DFT results

Au3 Ba3 O1 in C2/m, monoclinic
functional: r2SCAN
Ba 5p orbital occupancy per atom: 5.9
centroid of the occupied Ba 5p PDOS (E$_F$ = 0): -13.81 eV
Au 5d orbital occupancy per atom: 9.9
centroid of the occupied Au 5d PDOS (E$_F$ = 0): -4.38 eV
O 2p orbital occupancy per atom: 5.2
centroid of the occupied O 2p PDOS (E$_F$ = 0): -3.35 eV